ClNa by PBEsol => unit cell volume 175.2 Å³, number of formula units Z 4
tetragonal As₂BaIrPd (I4̄m2) by r2SCAN => unit cell volume 221.4 Å³, number of formula units Z 2
Li2ZrF6 (P-31m) by CHGNet 0.3.0 (machine-learned potential) => unit cell volume 105.1 Å³, number of atoms in the cell 9
trigonal AlAsSeSi (P3m1) by rVV10 => unit cell volume 98.52 Å³, number of formula units Z 1